DFT results

At the r2SCAN, against HSE06's band edges level, a B atom occupying a Si lattice site (BSi) in α-Si3N4 (P31c) shows a defect acceptor level above the valence band edge of 1.27 eV, a trap depth of the deepest defect level, relative to the nearest band edge of 1.27 eV, a defect emission peak energy of 4.10 eV and a classical energy barrier to non-radiative capture at the defect of 5.44 eV.
According to a hydrogen-like model (on r2SCAN's band mass), a Mg atom occupying an Al lattice site (MgAl) in ordered CuAlSe1.5S0.5 (C2) (remark: a hydrogen-like estimate) has a defect acceptor level above the valence band edge of 0.12 eV and a trap depth of the deepest defect level, relative to the nearest band edge of 0.12 eV.
According to a hydrogen-like model (on r2SCAN+rVV10's band mass), a Pb atom occupying a Sb lattice site (PbSb) in Sb2Se2S (R-3m) (remark: a hydrogen-like estimate) has a defect acceptor level above the valence band edge of 0.00 eV and a trap depth of the deepest defect level, relative to the nearest band edge of 0.00 eV.
At the r2SCAN+rVV10, against HSE06's band edges level, an interstitial O atom (O_i) in ordered AgIn0.5Ga0.5TeSe (C2) shows a defect acceptor level above the valence band edge of 1.13 eV and a trap depth of the deepest defect level, relative to the nearest band edge of 0.02 eV.